When MgPNS2 (I-4) is calculated with r²SCAN+rVV10, the net spin moment is 0.00 μ_B/atom.

We ran r²SCAN+rVV10 on K4Tb3YS8 (R-3m) and found that its energy above the ground-state hull is 0.0 meV/atom and its ρ is 3.96 g cm⁻³.